Computed values

compound, space group, functional, remark, result
LuFe3Co2, "P6/mmm, no. 191", r2SCAN, -, cell volume (Z = 3) 252.0 Å³; volume per atom 14.00 Å³
Li2AuSb, "C2/c, no. 15", HSEsol, -, unit-cell volume (Z = 4) 282.4 Å³
ordered W0.5Mo0.5Se1.5Te0.5, "P3m1, no. 156", optB88-vdW, -, unit cell volume 136.7 Å³; number of atoms in the cell 6
BiS3, R3m, PBEsol, -, unit cell volume (hexagonal axes) 293.8 Å³; number of formula units Z 3
Pt3Te2, "R32, no. 155", r2SCAN, -, unit-cell volume (hexagonal axes) 319.2 Å³; number of formula units Z 3; volume per atom 21.28 Å³
C2H6Cl4STe, "P2_1/c, no. 14", r²SCAN+rVV10, -, unit cell volume (56 atoms) 908.9 Å³
Re2GaC, "P6_3/mmc, no. 194", MS0, -, conventional cell volume (Z = 2) 98.01 Å³; volume per atom 12.25 Å³
Hf3TaIn8, "I4/mmm, no. 139", r2SCAN, -, volume of the conventional unit cell 547.7 Å³; number of formula units Z 2
ScMgPdCu, "P4/nmm, no. 129", r2SCAN, -, unit cell volume 132.9 Å³; number of atoms in the cell 8; volume per atom 16.61 Å³
Ba6Mo5AsO24, "P-1, no. 2", r2SCAN, -, cell volume V (72 atoms) 1200 Å³; volume per atom 16.66 Å³
BaMgH3F, Cmcm, r2SCAN, -, volume of the conventional unit cell 322.1 Å³; number of atoms in the cell 24; volume per atom 13.42 Å³
SiSe2, P21/c, r²SCAN+D4, -, volume of the conventional unit cell 321.7 Å³; number of formula units Z 4
Hf3ZrNi2Ga6, "R3m, no. 160", PBEsol, -, unit cell volume (hexagonal axes) 559.8 Å³; number of formula units Z 3
Ta6FeBi2, "P-62m, no. 189", r2SCAN, -, conventional cell volume (Z = 1) 168.3 Å³
GeTiCSn, "Pmm2, no. 25", MACE-MPA-0 (machine-learned potential), doubtful: it relaxed to a cell whose proportions differ from the given one's by over 8%, cell volume V (Z = 1) 78.29 Å³
CoOBr, "Pmmn, no. 59", rVV10, -, unit cell volume 95.50 Å³; number of atoms in the cell 6